Computed values

compound & space group & case & method & remark & result \\
\hline
aluminum oxychloride & No. 29 & - & r2SCAN+rVV10 shifted to the HSE06 gap & - & refractive index at long wavelengths 1.63; electronic permittivity 2.64; refractive index at 589 nm 1.64; birefringence at long wavelengths 0.074; birefringence at 589 nm 0.079; Abbe number 55 \\
KCrSnO$_{4}$ & No. 6 & - & r2SCAN+U & - & electrons per atom (filled shells, Sn 5p) 0.9; band centre from the valence band top (filled shells, Sn 5p) -4.28 eV; electrons per atom (filled shells, O 2p) 5.0; band centre from the valence band top (filled shells, O 2p) -2.78 eV \\
I-42d CuGaTe2(110) on I-42d AgInSe2(110) & - & - & r2SCAN+rVV10 with HSE06 band edges & not checked against measurements & valence offset (film less substrate) 0.71 eV; conduction offset (film less substrate) 1.02 eV \\
NH4GaSiO4 & Pna21 & - & r²SCAN & - & shear modulus 23 GPa; Young's modulus 60 GPa \\
Be$_{2}$PN$_{3}$ & No. 36 & - & HSE & - & Young's modulus in HSE06 460 GPa; shear modulus 195.9 GPa; bulk modulus 236 GPa \\
Sc$_{2}$RhAg & No. 123 & - & r²SCAN & - & states at the Fermi level 0.59 per eV per atom \\
C$_{22}$H$_{36}$N$_{4}$O$_{8}$ & No. 2 & - & r2SCAN+rVV10 & - & energy above hull 179 meV/atom; cohesive energy 4.54 eV/atom; density 1.40 g/cm³ \\
C$_{22}$H$_{12}$S$_{2}$ & No. 1 & - & SCC-DFTB+LJ (tight binding) & - & hole mass (harmonic mean over directions) 3.793 m_e \\
Cu$_{3}$GeTa$_{2}$NbO$_{11}$ & No. 15 & - & r2SCAN+U & - & calculated band gap 2.0 eV \\
Sc4RhZnGa2 & R-3m & neutral Ga-on-Rh antisite, 32-atom cell & HSE & - & density of states within about 0.4 eV of the Fermi level 0.365 states/eV per atom \\
MgCd$_{2}$S$_{3}$ & No. 71 & +1.5% shear strain between [010] and [001] & GGA-PBEsol & - & lowest optical phonon at the zone centre (negative if imaginary) 78.06 cm⁻¹; mean lattice thermal conductivity at 300 K 2.862 W/(m K); mean lattice thermal conductivity at 300 K with a single isotope of each element 2.873 W/(m K) \\
chalcopyrite magnesium germanium arsenide & - & Ge$_\text{i}$, in the growth that favours it most & r2SCAN with HSE06 band edges & further charges may be stable & formation energy with Fermi level at valence band top (charge +2) 1.57 eV; formation energy with Fermi level at valence band top (charge +1) 2.32 eV; formation energy with Fermi level at valence band top (charge 0) 3.30 eV \\